tetragonal Ni2FeMnB2 (P-42m) | DFT (PBEsol) (remark: the magnetic order is undecided) | largest local moment: 1.42 μ_B | magnetization: 0.00 T | abs(P(EF)): 0.00 % | energy gain of the FM state over the most stable alternative spin configuration: -2 meV per magnetic atom
tetragonal SnRuMn6 (P4/m) | r2SCAN meta-GGA | largest local moment: 3.71 μ_B | magnetization: 0.00 T | abs(P(EF)): 0.00 % | energy gain of the FM state over the most stable alternative spin configuration: -167.7 meV per magnetic atom
hexagonal MnSr3N3 (P6_3/m) | r2SCAN meta-GGA | largest local moment: 1.29 μ_B | magnetization: 0.18 T | abs(P(EF)): 99 % | energy gain of the FM state over the most stable alternative spin configuration: 16 meV per magnetic atom
triclinic VRuYO6 (P-1) | r2SCAN meta-GGA | largest local moment: 1.01 μ_B | abs(P(EF)): 17 % | energy gain of the FM state over the most stable alternative spin configuration: -30.4 meV per magnetic atom
ThCo2 (P4332) | r2SCAN meta-GGA | largest local moment: 1.40 μ_B | magnetization: 0.41 T | abs(P(EF)): 10 % | energy gain of the FM state over the most stable alternative spin configuration: 50 meV per magnetic atom
orthorhombic Zn5Fe3 (Cmmm) | r2SCAN meta-GGA | largest local moment: 2.69 μ_B | magnetization: 0.83 T | abs(P(EF)): 12 % | energy gain of the FM state over the most stable alternative spin configuration: 33.3 meV per magnetic atom
AgInCr4S8 (F-43m) | r2SCAN meta-GGA | largest local moment: 2.78 μ_B | magnetization: 0.52 T | energy gain of the FM state over the most stable alternative spin configuration: 5 meV per magnetic atom
Cu18O17(O2) (P1) | r2SCAN+U+rVV10 | largest local moment: 0.65 μ_B | magnetization: 0.00 T | energy gain of the FM state over the most stable alternative spin configuration: -39 meV per magnetic atom
orthorhombic Mn5Zn3O8 (Pmc2_1) | r2SCAN+U | largest local moment: 4.02 μ_B | magnetization: 0.00 T | energy gain of the FM state over the most stable alternative spin configuration: -105 meV per magnetic atom
La2FeTe4 (Immm) | r2SCAN+rVV10 | largest local moment: 2.86 μ_B | abs(P(EF)): 29 %
Bi2Co2O5 (Pnc2) | r2SCAN+U+rVV10 | largest local moment: 2.51 μ_B | magnetization: 0.00 T | energy gain of the FM state over the most stable alternative spin configuration: -18 meV per magnetic atom
orthorhombic ammonium copper trifluoride (Fdd2) | r2SCAN+rVV10 | largest local moment: 0.73 μ_B | magnetization: 0.00 T | energy gain of the FM state over the most stable alternative spin configuration: -61 meV per magnetic atom
triclinic FeCd8Hg3Te12 (P1) | r2SCAN+rVV10 | largest local moment: 3.37 μ_B | magnetization: 0.00 T | energy gain of the FM state over the most stable alternative spin configuration: -10 meV per magnetic atom
monoclinic Cu7MgMo3O20S (Pm) | HSE06 hybrid DFT (remark: the magnetic order is undecided) | largest local moment: 0.75 μ_B | magnetization: 0.03 T | energy gain of the FM state over the most stable alternative spin configuration: -3 meV per magnetic atom
GdAc5O8 (P3m1) | r2SCAN meta-GGA | largest local moment: 6.89 μ_B | magnetization: 0.00 T | energy gain of the FM state over the most stable alternative spin configuration: -31 meV per magnetic atom
monoclinic V3Te4Se2 (C2/m) | r2SCAN+rVV10 (remark: the magnetic order is undecided) | largest local moment: 1.72 μ_B | magnetization: 0.24 T | abs(P(EF)): 31 % | energy gain of the FM state over the most stable alternative spin configuration: 3 meV per magnetic atom
monoclinic Co2LiO4 (C2/c) | r2SCAN+U | largest local moment: 1.02 μ_B | magnetization: 0.00 T | energy gain of the FM state over the most stable alternative spin configuration: -5 meV per magnetic atom
tetragonal Al3Fe4Mn (P4/mmm) | r2SCAN meta-GGA (remark: the magnetic order is undecided) | largest local moment: 3.56 μ_B | magnetization: 0.44 T | abs(P(EF)): 19 % | energy gain of the FM state over the most stable alternative spin configuration: -61 meV per magnetic atom
triclinic PtNiGeO5 (P-1) | r2SCAN+U | largest local moment: 1.65 μ_B | magnetization: 0.00 T | energy gain of the FM state over the most stable alternative spin configuration: -1 meV per magnetic atom
Sr2LaIrO6 (R-3) | r2SCAN meta-GGA | largest local moment: 0.89 μ_B | magnetization: 0.16 T | abs(P(EF)): 100 % | energy gain of the FM state over the most stable alternative spin configuration: 12 meV per magnetic atom
hexagonal Hf4U2NaP7 (P6_3/mmc) | r2SCAN meta-GGA (remark: the magnetic order is undecided) | largest local moment: 2.08 μ_B | magnetization: 0.00 T | abs(P(EF)): 0.00 % | energy gain of the FM state over the most stable alternative spin configuration: -1 meV per magnetic atom
tetragonal Fe3V2Si (I4_1/amd) | r2SCAN meta-GGA | largest local moment: 2.58 μ_B | magnetization: 0.94 T | abs(P(EF)): 5 % | energy gain of the FM state over the most stable alternative spin configuration: 53 meV per magnetic atom
rhombohedral Hf2Y2N3 (R-3m) | r2SCAN meta-GGA (remark: the magnetic order is undecided) | largest local moment: 0.07 μ_B | magnetization: 0.06 T | abs(P(EF)): 9 %
CrTi2N3 (I4/mmm) | r2SCAN meta-GGA | largest local moment: 2.23 μ_B | magnetization: 0.00 T | abs(P(EF)): 0.00 % | energy gain of the FM state over the most stable alternative spin configuration: -18 meV per magnetic atom